{"compound": "CaLaCoCu", "space_group": "Amm2", "method": "PBEsol+DMFT", "γ [mJ/(mol K²)]": 9.300}
{"compound": "HfW2CrN2", "space_group": "P4mm", "method": "PBEsol+DMFT", "γ [mJ/(mol K²)]": 4.752}
{"compound": "Zr2TiC2(010) slab", "space_group": "C2/m", "system": "7.0-Å-thick slab", "method": "PBEsol+DMFT", "γ [mJ/(mol K²)]": 7.350}
{"compound": "Y4NiPd3As4", "space_group": "Pm", "method": "PBEsol+DMFT", "γ [mJ/(mol K²)]": 1.31}
{"compound": "MgNi2Si2", "system": "(100) film, film thickness ~11 Å, plane indexed on the ordered lattice, Sc replacing the outermost Mg atoms", "method": "PBEsol+DMFT", "γ [mJ/(mol K²)]": 6.985}
{"compound": "CaCo2Si2", "system": "(100) film, roughly 10 angstroms thick", "method": "PBEsol+DMFT", "γ [mJ/(mol K²)]": 11.650}
{"compound": "ZrScRh10", "space_group": "C2/m", "method": "PBEsol+DMFT", "γ [mJ/(mol K²)]": 41.66}
{"compound": "NbPdAl", "space_group": "I4mm", "system": "with the lattice vectors of NbPdGa", "method": "PBEsol+DMFT", "γ [mJ/(mol K²)]": 2.679}
{"compound": "TaMoCo5Rh", "space_group": "P4/mmm", "method": "PBEsol+DMFT", "γ [mJ/(mol K²)]": 27.008}
{"compound": "InTiGa2", "space_group": "P4/mmm", "method": "PBEsol+DMFT", "γ [mJ/(mol K²)]": 6.324}
{"compound": "Mn3Co5Pd2", "space_group": "P3m1", "method": "PBEsol+DMFT", "γ [mJ/(mol K²)]": 119.9}
{"compound": "Ni3Cu5", "space_group": "Fmmm", "method": "PBEsol+DMFT", "γ [mJ/(mol K²)]": 23.616}
{"compound": "LaFe2Si", "space_group": "R3m", "system": "(11-20) surface, 5.9 Å film", "method": "PBEsol+DMFT", "γ [mJ/(mol K²)]": 66.00}
{"compound": "MgTaCo2", "space_group": "P4/mmm", "system": "+1.6% biaxial strain parallel to (001), zero out-of-plane strain", "method": "PBEsol+DMFT", "γ [mJ/(mol K²)]": 17.788}
{"compound": "Nb2WAl3", "space_group": "R-3m", "method": "PBEsol+DMFT", "γ [mJ/(mol K²)]": 10.062}
{"compound": "Sc3Zr3MnBi2", "space_group": "P-62m", "method": "PBEsol+DMFT", "γ [mJ/(mol K²)]": 48.816}